Simulation summary

At the r2SCAN meta-GGA level, the (101) surface of RuBe3 in Pmma (remark: may be polar) shows an E_surf of 2.63 J/m2. According to r2SCAN meta-GGA, the (10-10) surface of NaZnAsO4 in P63 has an E_surf of 0.80 J/m2.